inverse perovskite barium lithium fluoride
functional: LDA
volume of the unit cell: 59.38 Å³
number of formula units Z: 1